First-principles data

r²SCAN+rVV10 predicts that the (10-1) surface of Sr6Se5S (C2/m) (ending in Sr6Se5S over Sr6Se5S) has a tensile surface stress averaged over directions of 0.8 N/m.

r²SCAN+rVV10 gives Ca₃SbP (C2/m, no. 12) a mean Bader charge (Ca) of 1.38 e, a mean Bader charge (Sb) of -2.08 e and a mean Bader charge (P) of -2.07 e.

DFT-r2SCAN gives CoLa₂CaBa (P4/mmm, no. 123) a field gradient Vzz (Ba) of 2.05 ×10²¹ V/m², a field gradient's asymmetry (Ba) of 0.00, a quadrupole coupling size (Ba) of 11.7 MHz, a highest NQR line (Ba) of 5.84 MHz, a field gradient Vzz (Ca) of -5.57 ×10²¹ V/m² and a field gradient's asymmetry (Ca) of 0.00.

DFT-r2SCAN predicts that CaMg2P2O8 (P-3) has a volume of 13.4 Å³/atom.

DFT-r2SCAN gives PdRhTa (I4mm, no. 107) an electrons per atom (filled shells, Ta 5d) of 3.7, a band centre from the Fermi level (filled shells, Ta 5d) of -3.06 eV, an electrons per atom (filled shells, Rh 4d) of 8.3, a band centre from the Fermi level (filled shells, Rh 4d) of -2.77 eV, an electrons per atom (filled shells, Pd 4d) of 9.2 and a band centre from the Fermi level (filled shells, Pd 4d) of -3.44 eV.

r²SCAN+rVV10 predicts that amorphous Zn63Ga22Si15 oxide (remark: a learned potential made the glass) has a mean Born charge (Ga) of 2.86 e, a mean Born charge (O) of -1.92 e, a mean Born charge (Si) of 3.22 e and a mean Born charge (Zn) of 2.09 e.

r²SCAN+rVV10 gives Fm3̄m RbH(110) on a P4/nmm LiOH(001) substrate a work of separation of 0.43 J/m², a shortest distance across of 1.59 Å and an interface dipole of 0.42 eV.

r²SCAN+U gives Mn3Cr3O8 (C2/m) a mean electron effective mass of 2.00 m_e.

DFT-r2SCAN gives Pd₁₂Zr₃Mg (P4/mmm, no. 123) a mean interband ε2 from 800 to 2500 nm of 14.

DFT-r2SCAN gives Pd₂CuS₄ (Cmmm, no. 65) a computed band gap of 0.00 eV.

DFT-r2SCAN gives La2Rh2In3 (C2/m) a colour CIELAB (L*) of 77, a colour CIELAB (a*) of -2, a colour CIELAB (b*) of 2 and a colour CIELAB (C*) of 3.

DFT-r2SCAN gives Lu₂CaO₄ (Pnma, no. 62) a static dielectric constant of 29.6.

DFT-HSE06 gives MnS₂O₈ (R3, no. 146) a sizes of the largest moments within atomic spheres (Mn) of 2.87 μB.

r²SCAN+rVV10 predicts that SnZr₂S₆ (P6₃/mmc, no. 194) has a density of 3.88 g/cm³, an energy above competing phases of 117 meV/atom and a cohesive energy of 5.02 eV/atom.

DFT-HSE06 gives Pu₄BaS₈ (C2/m, no. 12) a computed least direct gap of 0.56 eV.

r²SCAN+rVV10 predicts that AuPdCs₂Br₆ (I4/mmm, no. 139) has a mean Bader basin volume (Cs) of 36.1 Å³, a mean Bader basin volume (Pd) of 16.2 Å³, a mean Bader basin volume (Au) of 20.6 Å³ and a mean Bader basin volume (Br) of 32.2 Å³.

r²SCAN+rVV10 gives EuKFr₂Br₆ (Fm3̄m, no. 225) an energy above hull of 19 meV/atom, a density of 4.56 g/cm³ and a formation energy with spin-orbit coupling of -1.956 eV/atom.

DFT-PBEsol predicts that Ga₃In₃Sc₂N₈ (P3m1, no. 156) (remark: doubtful) has a mean electronic relative permittivity of 7.460 and a long-wavelength refractive index (mean over directions) of 2.731.

DFT-HSE06 gives ThCs₂I₆ (Fm3̄m, no. 225) a computed band gap of 4.03 eV.

PBEsol with spin–orbit coupling gives ε-SnAg₃ (Pmmn, no. 59) a phonon-limited resistivity at 300 K of 9.0 μΩ cm. In the lab, it shows a resistivity of 12.5 μΩ cm (Cu3Ti type (oP8)).

HSE06 with spin–orbit coupling predicts that negative charge carriers (e⁻) in GeAsSe (C2/m, no. 12) has a highest power factor over relaxation time (300 K) of 19 ×10¹⁰ W/(m K² s), a highest power factor over relaxation time (600 K) of 49 ×10¹⁰ W/(m K² s) and a highest power factor over relaxation time (900 K) of 78 ×10¹⁰ W/(m K² s).

DFT-r2SCAN gives Y3BiO3 (C2/m) (at 300 K) a lattice thermal conductivity within one 100 nm grain (a) of 1.5 W/(m K), a lattice thermal conductivity within one 100 nm grain (b) of 2.0 W/(m K) and a lattice thermal conductivity within one 100 nm grain (c) of 1.2 W/(m K).

DFT-r2SCAN gives SrLiSbS₃ (P2₁/c, no. 14) (remark: without LO-TO splitting) a highest zone-center phonon frequency of 344 cm-1.

r²SCAN+rVV10 predicts that Ba₃O₂At₂ (C2/m, no. 12) has a computed least direct gap of 2.76 eV, a computed band gap with spin-orbit coupling of 2.57 eV and a computed least direct gap with spin-orbit coupling of 2.57 eV.

SG4 predicts that ZnTi₃C (Pm3̄m, no. 221) has a lowest optical phonon at the zone centre (negative if imaginary) of 164.2 cm⁻¹.

HSE12s gives a (010)-oriented Ga₂LaSr surface (P2₁/m, no. 11) (10.8 Å slab) (remark: doubtful: it includes the strain energy of another functional's geometry) a surface energy of 0.88 J/m2.

DFT-r2SCAN predicts that monoclinic Co₂NiSe₄ has an elastic constant (C11) of 109 GPa, an elastic constant (C12) of 44.4 GPa, an elastic constant (C13) of 44.0 GPa, an elastic constant (C22) of 183 GPa, an elastic constant (C23) of 68.9 GPa and an elastic constant (C33) of 154 GPa.

r²SCAN+rVV10 with HSE06 band edges gives a SnSe₂/ZrNI heterobilayer (remark: this method failed a lab check: barrier for holes) a hole barrier from the lower sheet into the upper of 1.12 eV.

DFT-r2SCAN gives Cs2TeO3 (P321) a formation energy of -1.66 eV/atom.

r²SCAN+rVV10 predicts that a TiNBr/GaSe heterobilayer has a binding energy of 11.2 meV/Å², a spacing of 3.53 Å and an interface dipole of 0.00142 eV.

DFT-r2SCAN predicts that Be2Ge2As3P (C2) (remark: signs depend on the cell's orientation) has a Pockels coefficient (r32) of -0.73 pm/V and a Pockels coefficient (r22) of 0.10 pm/V.

r²SCAN+rVV10 gives AuTlSe (Imma, no. 74) a nearest neighbours (Au–Se) of 2.45 Å and a nearest neighbours (Tl–Au) of 3.11 Å.